Calculated properties

- CrB-type ZrSi(100) slab, 7.5 Å film: DFT (PBEsol) N(E) within ~0.2 eV of E_F 0.742 states/eV per atom